DFT results

HSE gives a vanadium-on-Al substitution in theta-Al2O3 (Wyckoff 4i, at 0.34 0 0.18 in direct coordinates) an E_ZPL (electron capture, initial charge +1) of 4.54 eV, a reorganization energy for electron capture by the q = +1 defect of 1.17 eV, an avg. phonon energy (e⁻ capture at q = +1) of 98 meV, a lower bound on the electron–phonon coupling strength (Huang–Rhys S) for electron capture at defect charge +1 of 12.0, a classical NMP barrier (e⁻ capture, initial charge state +1) of 2.43 eV and a free-to-bound emission peak (radiative electron capture, initial q = +1) of 3.37 eV.